Q: What does DFT-HSE06 give for IrCo2AgAl4 (C2, monoclinic)?
A: The computed electronic band gap is 0.00 eV.

Q: What does DFT-r2SCAN give for Co2ZnAl3 (P4/mmm, tetragonal)?
A: The hyperbolic window width is 0.00 eV and the average interband ε₂ between 800 and 2500 nm is 39.

Task: estimate the r2SCAN+rVV10 shifted to the HSE06 gap result for C8H9N3S (P21).
Answer: static refractive index n(0) 1.89, electronic part of the relative permittivity (ε_el) 3.58, refractive index n (λ = 589 nm) 1.96, birefringence Δn at long wavelengths 0.453, birefringence Δn at 589 nm 0.528 and Abbe number V_d 18

Task: estimate the r2SCAN+SOC result for conduction electrons in CdInAsS (R3m, rhombohedral) (remark: The undoped crystal's own electrons and holes change the coefficient by 10 μV/K or more up to 10¹⁸ per cm³ at 900 K, and the second set's often at heavier doping and lower temperature too. Those values hang on the gap, and on giving electrons and holes the same relaxation time. r2SCAN usually makes a gap too narrow. HSE06 gives these bands a gap of 0.80 eV).
Answer: Seebeck coefficient S at T = 300 K and doping concentration 1e+18 cm⁻³ -164 μV K⁻¹ and Seebeck coefficient S at T = 300 K and doping concentration 1e+19 cm⁻³ -53 μV K⁻¹

Q: What does revTPSS give for Hf4MnFe3 (P4/mmm, tetragonal) (under an applied pressure of 4 GPa)?
A: The computed electronic band gap is 0.00 eV.

Q: What does DFT-r2SCAN give for a (001)-oriented Sr2ScSbO6 surface (P21/c, monoclinic)?
A: The surface energy σ is 1.32 J/m^2.

Task: estimate the DFT-r2SCAN result for the (100) surface of Co3P (P4/nmm).
Answer: surface energy σ 2.20 J/m^2

Task: estimate the DFT-HSE06 result for an antimony-for-tellurium substitution (SbTe) in K2Te3 (Pnma, orthorhombic) (4c position, (x, y, z) = (0.38, 0.25, 0.19)).
Answer: (1-/0) CTL above the VBM 0.91 eV and (1-/0) CTL below the CBM 0.35 eV

Task: estimate the DFT-r2SCAN result for Y3Pt2Al9 (Immm, orthorhombic).
Answer: volume per atom 18.7 Å³ per atom

Task: estimate the r2SCAN+U result for potassium red bronze (KMo3O9).
Answer: electron DOS effective mass 7.4 m0, conduction-band effective DOS at 300 K 5.1e+20 cm^-3, spacing of the two lowest conduction bands in the spin channel of the CBM 0.67 eV, m_h 0.94 m0, density-of-states mass m_d* for holes 3.5 m0 and valence band effective density of states N_v at 300 K 1.6e+20 cm^-3

Task: estimate the r2SCAN+rVV10 result for PdNTe (P21/c, monoclinic).
Answer: n(Te 5p) per atom summed over filled states 4.0 and centroid of the occupied Te 5p PDOS (E_F = 0) -3.85 eV

Q: What does DFT-r2SCAN give for MgHf2S4 (C2/m, monoclinic)?
A: The modulus of rigidity is 44.5 GPa, the tensile modulus is 112 GPa, the ν is 0.26, the calculated density is 6.14 g cm⁻³, the bulk modulus (K) is 76.2 GPa and the A_U is 0.41.

Task: estimate the DFT-r2SCAN result for Ni2Pt (C2/m, monoclinic).
Answer: N(E_F) with SOC 1.22 per eV per atom and atomisation energy per atom including spin-orbit effects 4.85 eV atom⁻¹

Task: estimate the r2SCAN+rVV10 result for Cs2Y2PuS6 (C2/m).
Answer: formation energy -2.08 eV atom⁻¹

Q: What does DFT-r2SCAN give for Y2AlSiC (P21/m, monoclinic)?
A: The C46 is 7.9 GPa.

Q: What does EAM (force field) give for TiTaNiCu2 (P4/nmm) (-2.4% biaxial strain in the (110) plane) (remark: doubtful: it relaxed to a cell whose proportions differ from the given one's by over 8%)?
A: The strain energy is 13.15 meV per atom and the mean in-plane normal stress in the tension-positive convention is -6.573 GPa.